First-principles data

Al2GaInN4 in P3m1, #156 by MACE-MPA-0 (machine-learned potential) -> cell volume 97.13 Å³, number of formula units Z 1
CoGa3Zr8 in P422, #89 by r2SCAN+rVV10 -> cell volume (Z = 1) 236.1 Å³, volume per atom 19.68 Å³
titanite-type TaAlCaO5 by DFT-HSE06 -> cell volume 405.1 Å³, number of formula units Z 4, volume per atom 12.66 Å³
AlGaPSb in P3m1, #156 by DFT-PBE -> cell volume 100.4 Å³, number of formula units Z 1
Zn3CdO4 in P-4m2, #115 by DFT-r2SCAN -> cell volume 102.3 Å³, number of formula units Z 1, volume per atom 12.79 Å³
SrB2O3F2 in P31m by DFT-HSE06 -> cell volume (Z = 1) 80.08 Å³
Ag by DFT-PBEsol -> cell volume (4 atoms) 66.55 Å³
B1 CsBr by MACE-MPA-0 (machine-learned potential) -> cell volume 395.2 Å³, number of atoms in the cell 8
Y2InScO6 in R3, #146 by DFT-PBEsol -> cell volume (hexagonal axes, Z = 3) 392.8 Å³
GaLiGe in F-43m, #216 by optB86b-vdW -> cell volume (12 atoms) 217.6 Å³
Pb4SnS2Se3 in Cm by DFT-HSE06 -> cell volume 556.2 Å³, number of formula units Z 2, volume per atom 27.81 Å³
Bi2Al4InSb3 in C2, #5 by HSE06+D3 -> cell volume 599.8 Å³, number of atoms in the cell 20
Sc2AgAuSn2S8 in Imm2 by DFT-HSE06 -> cell volume (28 atoms) 618.5 Å³
NaRbCsAs in P-3m1, #164 by r2SCAN+rVV10 -> cell volume (8 atoms) 296.6 Å³, volume per atom 37.07 Å³
BiAs in R3m, #160 by r2SCAN+rVV10 -> cell volume (hexagonal axes, 6 atoms) 167.9 Å³
Ir4Si3As2Te3 in C2, #5 by r2SCAN+rVV10 -> cell volume 904.8 Å³, number of formula units Z 4